When In2La8Sc (Immm, no. 71) is calculated with r2SCAN meta-GGA, the nearest neighbours (La–La) is 3.09 Å, the nearest neighbours (La–In) is 3.37 Å and the nearest neighbours (La–Sc) is 3.51 Å.